* Nd3AgSiS7 in P63: r²SCAN bulk modulus K 72 GPa
* AgMn(SeO₄)₂ in No. 2: r²SCAN (remark: has imaginary modes; without LO-TO splitting) ω_max(Γ) 942 cm^-1
* Dy₂NiAs₂ in No. 194: r²SCAN with spin–orbit coupling (remark: The undoped crystal's own electrons and holes change the coefficient by 10 μV/K or more up to 10²¹ per cm³ at 300 K, up to 10²¹ at 600 K and up to 10²¹ at 900 K, and the second set's often at heavier doping and lower temperature too. Those values, of which some even have their sign reversed, hang on the overlap, and on giving electrons and holes the same relaxation time. r2SCAN can close a real gap. In the DFT code and without spin-orbit coupling, HSE06 gives these bands no gap) thermopower S (undoped, a direction, 300 K) -7 μV K⁻¹, thermopower S (undoped, a direction, 600 K) -14 μV K⁻¹, thermopower S (undoped, a direction, 900 K) -18 μV K⁻¹, Seebeck coefficient Sc of the undoped material at room temperature -14 μV K⁻¹, Seebeck coefficient Sc of the undoped material at 600 K -31 μV K⁻¹, Seebeck coefficient Sc of the undoped material at 900 K -51 μV K⁻¹
* cadmium oxide in No. 194, (10-10) surface plane, thickness t = 10.0 Å: HSE06 VBM depth below vacuum 5.83 eV
* MgZnSe₂ in No. 8, (11-3) surface plane, terminated by MgZnSe₂ over MgZnSe₂, from the bulk band edges: HSE06 surface electron affinity (EA) 3.58 eV
* TiAl₂Ge in No. 139: r²SCAN ⟨V_Bader⟩(Ti) 11.4 Å³, ⟨V_Bader⟩(Al) 14.6 Å³, ⟨V_Bader⟩(Ge) 21.4 Å³
* CaLa₃As₄ in No. 221: r²SCAN+rVV10 5d orbital population per La atom (occupied states) 2.0, 4f orbital population per La atom (occupied states) 0.2, occupied La 4f band centre relative to EF -0.74 eV, 4s orbital population per As atom (occupied states) 1.6, occupied As 4s band centre relative to EF -9.14 eV, 4p orbital population per As atom (occupied states) 4.0
* Ca2HfGeO6 in I4/m: PBEsol volume per atom 11.6 Å^3/atom
* Zr₁₂Zn₃Al in No. 123: r²SCAN CIELAB lightness L* 81, a* (CIELAB colour) 1, color parameter b* 4, metric chroma C*ab 4
* Rb₂MnI₂Cl₄ in No. 139: r²SCAN+U+rVV10 electron DOS effective mass 0.41 mₑ, effective density of states at the conduction band edge at room temperature 6.6e+18 per cm³, energy of the next same-spin conduction band above the lowest conduction band 0.23 eV, energy separation to the opposite-spin conduction band minimum 2.35 eV, effective hole mass 0.58 mₑ, m*_DOS,h 1.2 mₑ
* Fe₅Cr(PO₄)₆ in No. 146: HSE06 size of the largest magnetic moment inside any iron atomic sphere 4.16 Bohr magnetons, size of the largest magnetic moment inside any chromium atomic sphere 2.39 Bohr magnetons
* BaAl₄ in No. 139: r²SCAN ΔEf -0.28 eV/atom; vs lab value: formation enthalpy = -28 kcal/mol (298 K)